DFT results

SrNiO3 (space group Pm-3m) by r2SCAN+DMFT at 600 K (remark: with mostly assumed scattering) -> electronic contribution to the thermal conductivity of the paramagnetic phase at 600 K (DMFT) 10.2 W/m-K